DFT results

r2SCAN run on monoclinic YLuO3 [No. 5] finished: highest polar longitudinal frequency = 623 cm-1
HSE06 with spin–orbit coupling run on BaSe2S [P-421m], electrons finished: Seebeck coefficient at 600 K (doping 1e+18 per cm³) = -557 μV/K, Seebeck coefficient at 600 K (doping 1e+19 per cm³) = -360 μV/K, Seebeck coefficient at 600 K (doping 1e+20 per cm³) = -177 μV/K, Seebeck coefficient at 600 K (doping 1e+21 per cm³) = -75 μV/K
HSE06 run on trigonal WMoNaK3O8 [No. 156] finished: calculated band gap = 6.32 eV
HSE06 run on tetragonal PdDy2BaO5 [No. 127], Dy monovacancy (remark: further charges may be stable; 4f levels left out) finished: transition level above valence band (-1/-3) = 0.68 eV, transition level below conduction band (-1/-3) = 3.21 eV
HSE06 run on monoclinic EuB2S4 [No. 14] finished: calculated band gap with spin-orbit coupling = 2.68 eV
r2SCAN run on hexagonal SnIrTm [No. 189] finished: states at the Fermi level = 0.59 per eV per atom
r2SCAN run on Cs4K3RbTe4 [P-43m] finished: mean electronic relative permittivity = 3.270, long-wavelength refractive index (mean over directions) = 1.808, birefringence (extraordinary less ordinary index) = 0.000
r2SCAN+rVV10 run on Pca21 ZrO2(100) on Pm-3m K3OI(100) finished: work of separation = 2.01 J/m², shortest distance across = 2.04 Å, interface dipole = 4.13 eV
r2SCAN with HSE06 band edges run on alpha-triphosphorus pentanitride [No. 15], N monovacancy, crystallographic site 8f, atomic coordinates (0.13, 0.36, 0.19) (remark: further charges may be stable) finished: zero phonon line (hole capture at charge -1) = 2.54 eV, relaxation energy (hole capture at charge -1) = 0.95 eV, mean phonon energy (hole capture at charge -1) = 80 meV, lower bound on the Huang Rhys factor (hole capture at charge -1) = 11.9, classical barrier to nonradiative capture (hole capture at charge -1) = 0.66 eV, emission peak if radiative (hole capture at charge -1) = 1.59 eV
PBEsol run on hexagonal Ni3RuSiGe [No. 187] finished: volume = 11.8 Å³/atom
r2SCAN run on orthorhombic Cu2Ir3RuB3 [No. 38] finished: volume = 11.2 Å³/atom
r2SCAN+U run on orthorhombic Cr2RaO6 [No. 63] finished: free path beyond which half of the heat is carried at 300 K by the Boltzmann equation in r2SCAN+U = 4.6 nm, share of the heat-carrying phonons' scattering that is by four-phonon collisions at 300 K by the Boltzmann equation in r2SCAN+U = 13.8 %
rVV10 run on MgCu2-type lanthanum dialuminide finished: volume = 22.6 Å³/atom
r2SCAN run on Ti4Nb4Zn [I4/mmm] (remark: metallic, and in good metals electrons carry most of the heat) finished: bulk over shear modulus = 3.17, longitudinal sound speed = 5.39 km/s, transverse sound speed = 2.54 km/s, mean sound speed = 2.86 km/s, Debye temperature = 331 K, minimum lattice thermal conductivity = 0.88 W/(m K)
r2SCAN+U+rVV10 run on monoclinic Fe2NaCl6 [No. 5] finished: mean Bader charge (Na) = 0.88 e, mean Bader charge (Fe) = 1.47 e, mean Bader charge (Cl) = -0.64 e
r2SCAN run on trigonal Pa2EuO6 [No. 164] finished: nearest neighbours (Pa–O) = 2.07 Å, nearest neighbours (Eu–O) = 2.47 Å
r2SCAN run on monoclinic AgNiLa3 [No. 12] finished: resistivity times mean free path along worst axis = 33.9 ×10⁻¹⁶ Ω m², spin polarisation of current = -3 %
rVV10 run on monoclinic K2SrO2 [No. 12] finished: highest zone-centre vibration of the computed cell = 373.9 cm⁻¹
PET-MAD-S 1.6+D3(BJ) (machine-learned potential) run on tetragonal potassium pentafluoroaluminate (K2AlF5) [No. 123] finished: formation energy = -3.57 eV/atom
r2SCAN run on hexagonal trivanadium tetrasulfide (V3S4) [No. 176] finished: electrons per atom (filled shells, V 3d) = 3.8, band centre from the Fermi level (filled shells, V 3d) = -2.22 eV, electrons per atom (filled shells, S 3p) = 4.7, band centre from the Fermi level (filled shells, S 3p) = -4.03 eV
r2SCAN run on rhombohedral Co8HfSc3 [No. 160] finished: electrons per atom (filled shells, Sc 3d) = 2.0, band centre from the Fermi level (filled shells, Sc 3d) = -2.27 eV, electrons per atom (filled shells, Hf 5d) = 3.2, band centre from the Fermi level (filled shells, Hf 5d) = -2.67 eV, electrons per atom (filled shells, Co 3d) = 7.8, band centre from the Fermi level (filled shells, Co 3d) = -2.45 eV
r2SCAN run on orthorhombic AlCo3V2 [No. 65] finished: log moment slope with log volume = 0.75, hydrostatic bulk modulus = 202 GPa
r2SCAN with spin–orbit coupling run on orthorhombic Bi2MgSrBa [No. 36] (remark: The undoped crystal's own electrons and holes change the coefficient by 10 μV/K or more up to 10¹⁹ per cm³ at 600 K and up to 10¹⁹ at 900 K, and the second set's often at heavier doping and lower temperature too. Those values, of which some even have their sign reversed, hang on the gap, and on giving electrons and holes the same relaxation time. r2SCAN usually makes a gap too narrow. HSE06 gives these bands a gap of 0.32 eV) finished: undoped Seebeck coefficient with scattering by density of states (300 K) = 187 μV/K, undoped Seebeck coefficient with scattering by density of states (600 K) = 24 μV/K, undoped Seebeck coefficient with scattering by density of states (900 K) = -23 μV/K
r2SCAN+rVV10 run on non-crystalline (SnO2)0.851(In2O3)0.064(SiO2)0.085 (remark: a learned potential made the glass) finished: Cahill-Pohl minimum thermal conductivity at 300 K = 0.95 W/(m K), Cahill-Pohl minimum thermal conductivity at high temperature = 1.1 W/(m K), longitudinal speed of sound = 5.21 km/s, transverse speed of sound = 2.65 km/s